1. Mg2ZnCd3O6 [P1]: WC conventional cell volume (12 atoms) 168.3 Å³
2. BaAuGa2 [Cmcm]: PET-MAD-S 1.6 (machine-learned potential) unit-cell volume (16 atoms) 397.7 Å³